Be8Hf3Zr [Fmmm] by HSE06 hybrid DFT → unit cell volume (48 atoms) 634.0 Å³
Y4O3N2 [Cmcm] by r2SCAN meta-GGA → volume of the conventional unit cell (Z = 4) 513.0 Å³
Ca8P5Se [I-4] by r2SCAN+rVV10 → unit cell volume 660.0 Å³, number of formula units Z 2
GeSi3 [P-6m2] by rMS-RPBEl → cell volume 167.6 Å³, number of atoms in the cell 8
Pd2AgSn [Fm-3m] by r2SCAN meta-GGA → conventional cell volume (Z = 4) 267.4 Å³
CeNi2Al3 [P6/mmm] by BEEF-vdW → unit cell volume (6 atoms) 98.82 Å³
CdSc2S4 [P1] by MACE-MPA-0 (machine-learned potential) → conventional cell volume (14 atoms) 382.0 Å³
Cu4Si [I4/m] by r2SCAN+rVV10 → unit cell volume (10 atoms) 114.5 Å³
DyY2In3Te6 [C2/m] by r2SCAN+rVV10 → unit cell volume (Z = 2) 796.3 Å³
Ca5Ga4Sn [P4/mmm] by r2SCAN meta-GGA → volume of the unit cell 250.6 Å³, number of atoms in the cell 10
zircon-type HfSiO4 by DFT (PBEsol) (remark: doubtful) → cell volume V 256.6 Å³, number of atoms in the cell 24
CsKLi2Cl4 [Cmmm] by HSE06 hybrid DFT → volume of the conventional unit cell 481.1 Å³, number of formula units Z 2
Zr2Mn4Al3C3 [C2/c] by r2SCAN meta-GGA → volume of the conventional unit cell 609.1 Å³, number of formula units Z 4
Al3PAsSb [P3m1] by DFT (PBEsol) → cell volume V (Z = 1) 144.3 Å³, volume per atom 24.06 Å³
SrTe3S6 [Cmc21] by r2SCAN+rVV10 → conventional cell volume (Z = 4) 1046 Å³, volume per atom 26.14 Å³
LiPdCu [Cmmm] by r2SCAN meta-GGA → conventional cell volume (12 atoms) 153.0 Å³, volume per atom 12.75 Å³